| Formula | Symmetry | Functional | Remark | Result |
|---|---|---|---|---|
| orthorhombic BaRh4P4 | Cmmm, #65 | r2SCAN | - | unit cell volume (Z = 2) 395.1 Å³ |
| trigonal NiAuAs2 | P-3m1, #164 | r2SCAN | - | unit cell volume (Z = 1) 68.04 Å³ |
| orthorhombic Pt2GeSi | Pmma, #51 | PBE | - | unit cell volume 124.6 Å³; number of formula units Z 2 |
| Ag3O2 | R-3m | r2SCAN | - | unit cell volume (hexagonal axes) 247.8 Å³; number of atoms in the cell 15 |
| AuAlS2 | P42/m | LDA | doubtful: it relaxed to a cell whose proportions differ from the given one's by over 8% | unit cell volume 180.7 Å³; number of atoms in the cell 8 |
| WSTe | P-6m2 | PBE+D3(BJ) | - | unit cell volume 122.6 Å³; number of formula units Z 2 |
| hexagonal LaMn2Pt3 | P6/mmm, #191 | r2SCAN | - | unit cell volume 111.2 Å³; number of formula units Z 1 |
| pyrite palladium diselenide | - | PBEsol | - | unit cell volume 233.2 Å³; number of atoms in the cell 12 |
| tetragonal NaSr23B8N24 | P4/mmm, #123 | r2SCAN | - | unit cell volume 977.8 Å³; number of atoms in the cell 56 |
| Zr2InC MAX phase | - | PBEsol | - | unit cell volume 143.5 Å³; number of formula units Z 2 |
| BaCu2Si | Pmmn | mBEEF | - | unit cell volume (Z = 2) 168.4 Å³; volume per atom 21.05 Å³ |
| cubic WRu2Al | Fm-3m, #225 | PBEsol | - | unit cell volume 223.4 Å³; number of atoms in the cell 16 |